Simulation summary

PBEsol gives BaPdO3 in C2/m, no. 12 a cell volume (20 atoms) of 292.4 Å³.